formula  space group  functional  unit cell volume [Å³]  number of formula units Z
terbium dysprosium telluride (Tb3Dy2Te6)  #12  r2SCAN+rVV10  680.0  2